{"compound": "GePt3Si2TiZr2", "space_group": "Imm2", "system": "+2.25% shear, axes [010] and [001]", "method": "r²SCAN", "lowest optical-branch frequency at the BZ center (negative for an imaginary mode) [cm^-1]": 95.31, "direction-averaged optical dielectric constant": 15.85, "orientationally averaged refractive index in the long-wavelength limit": 3.981}
{"compound": "CuGeZr", "space_group": "I4/mmm", "method": "r²SCAN", "formation energy from the elements [eV/atom]": -0.65}
{"compound": "LaAgW2O8", "space_group": "I-4", "system": "+1% uniaxial strain along [110]", "method": "r²SCAN", "atomic volume [A^3/atom]": 14.1}
{"compound": "Al12Dy3Ru4", "space_group": "P6_3/mmc", "measured": "density = 6.3 g/cm³ (Gd3Ru4Al12 type, single crystal, 298 K)", "method": "r²SCAN", "shear modulus G [GPa]": 81.3, "modulus of elasticity in tension [GPa]": 202, "Poisson's ratio ν": 0.24, "crystallographic density Dx [g/cm3]": 6.39, "K [GPa]": 132, "universal anisotropic index": 0.07}
{"compound": "RbBiMn2Cl8", "space_group": "P-1", "method": "r²SCAN+U+rVV10", "density-of-states mass of conduction electrons [m₀]": 3.7, "CB effective density of states at 300 K [cm⁻³]": 1.8e+20, "separation between the lowest conduction band and the next one of the same spin [eV]": 0.15, "hole effective mass mp* [m₀]": 23, "mdh* [m₀]": 10, "effective valence band density of states (300 K) [cm⁻³]": 8.4e+20}
{"compound": "AlGa4Ni", "space_group": "I4/mcm", "method": "r²SCAN", "K0 [GPa]": 98}
{"compound": "Ag5F4I", "space_group": "C2/m", "method": "r²SCAN", "effective mass of conduction electrons along a direction inclined 7° to the reciprocal lattice vector a* [m₀]": 0.23, "electron m* (∥ b) [m₀]": 0.30, "electron effective mass me* at 7° from c [m₀]": 0.31}
{"compound": "RuRhCo2Al4", "space_group": "I4/mmm", "method": "HSE06", "computed E_gap [eV]": 0.00}
{"compound": "Br2F6Ru", "space_group": "P-1", "method": "r²SCAN+rVV10", "formation energy from the elements [eV/atom]": -1.48}
{"compound": "MoSc3", "space_group": "Pnma", "method": "r²SCAN", "electric field gradient Vzz at Mo [×10²¹ V/m²]": -5.92, "(Vxx − Vyy)/Vzz at the Mo site": 0.92, "Mo NQCC (absolute value) [MHz]": 3.15, "highest nuclear quadrupole resonance frequency of molybdenum [MHz]": 0.843}
{"compound": "NiP3 on Ge(001)", "method": "r²SCAN with HSE06 band edges", "remark": "this method failed its lab check", "n-SBH [eV]": 0.36, "p-SBH [eV]": 0.29}
{"compound": "Cu4Hf3Ni2", "space_group": "P-62m", "method": "r²SCAN", "wavelength at the reflectance minimum [nm]": 570, "R at the reflectance dip [%]": 47}